LDA gives titanium telluride (TiTe<sub>2</sub>) (space group Fdd2, orthorhombic) a unit cell volume of 1952 Å³ and a number of formula units Z of 24.

HSE06 gives tantalum niobium vanadium oxide (Ta<sub>2</sub>NbVO<sub>10</sub>) (space group P-4m2, tetragonal) a unit cell volume of 190.9 Å³, a number of atoms in the cell of 14 and a volume per atom of 13.64 Å³.

r2SCAN gives La<sub>2</sub>Ir intermetallic (space group P-3m1, trigonal) a unit cell volume (Z = 1) of 106.6 Å³.

r2SCAN+rVV10 predicts that KAs<sub>2</sub>Te (space group P2<sub>1</sub>/m, monoclinic) has a unit cell volume (Z = 4) of 507.7 Å³ and a volume per atom of 31.73 Å³.

rev-vdW-DF2 gives cadmium mercury zinc telluride (CdHg<sub>2</sub>ZnTe<sub>4</sub>) (space group Amm2, orthorhombic) a unit cell volume of 542.6 Å³ and a number of formula units Z of 2.

rev-vdW-DF2 predicts that Re<sub>3</sub>Se<sub>2</sub>Te<sub>4</sub> (space group P3m1, trigonal) has a unit cell volume (9 atoms) of 222.2 Å³ and a volume per atom of 24.69 Å³.

r2SCAN+D3(BJ)-ATM gives Sc<sub>4</sub>CSeS<sub>2</sub> (space group F222, orthorhombic) a unit cell volume (Z = 4) of 548.7 Å³ and a volume per atom of 17.15 Å³.

r2SCAN+rVV10 gives Na<sub>4</sub>HgBi<sub>2</sub> intermetallic (space group R-3m, rhombohedral) a unit cell volume (hexagonal axes) of 730.4 Å³, a number of formula units Z of 3 and a volume per atom of 34.78 Å³.

r2SCAN+rVV10 predicts that EuAcS2 (space group P4/mmm) has a unit cell volume (Z = 1) of 106.9 Å³ and a volume per atom of 26.72 Å³.

PET-OMat-S (machine-learned potential) predicts that Mg<sub>2</sub>AuGa<sub>3</sub> intermetallic (space group Pmm2, orthorhombic) (remark: doubtful: it relaxed to a cell whose proportions differ from the given one's by over 8%) has a unit cell volume (6 atoms) of 112.4 Å³ and a volume per atom of 18.74 Å³.

r2SCAN+rVV10 predicts that C24H42Br2N2S2Si2 (space group P-1) has a unit cell volume (74 atoms) of 704.5 Å³ and a volume per atom of 9.520 Å³.

LDA gives TaMoS3Se (space group P3m1) a unit cell volume (Z = 1) of 110.0 Å³.

r2SCAN+rVV10 gives ZrNb2S7 (space group P21/m) a unit cell volume (Z = 2) of 413.8 Å³ and a volume per atom of 20.69 Å³.

MACE-MPA-0 (machine-learned potential) gives GaScAlN3 (space group Imm2) a unit cell volume of 119.8 Å³ and a number of formula units Z of 2.

PBEsol predicts that titanium sulfide (Ti<sub>2</sub>S) (space group P-3m1, trigonal) has a unit cell volume (Z = 1) of 47.02 Å³ and a volume per atom of 15.67 Å³.

r2SCAN gives potassium tin bismuth arsenide (K<sub>2</sub>Sn<sub>2</sub>BiAs) (space group Pmn2<sub>1</sub>, orthorhombic) a unit cell volume of 421.6 Å³, a number of formula units Z of 2 and a volume per atom of 35.13 Å³.